Computed values

Crystal & Space group & Theory & Result \\
\hline
ZnCd$_{2}$Se$_{3}$ & P3m1 & WC & cell volume (Z = 2) 318.1 Å³; volume per atom 26.51 Å³ \\
LiZn & R-3m & AM05 & unit-cell volume (hexagonal axes, 6 atoms) 82.27 Å³ \\